AlBGa2P4 (No. 25) by r²SCAN+D3(BJ) → conventional cell volume 172.6 Å³, number of formula units Z 1, volume per atom 21.58 Å³
hexagonal Gd2O2S (No. 164) by SevenNet-0 (machine-learned potential) → conventional cell volume (5 atoms) 86.99 Å³
BNi6Sn2 (No. 189) by DFT-LDA → conventional cell volume 106.1 Å³, number of formula units Z 1
BaLaSi2Zn2 (No. 12) by r²SCAN+SOC → conventional cell volume 295.3 Å³, number of formula units Z 2, volume per atom 24.61 Å³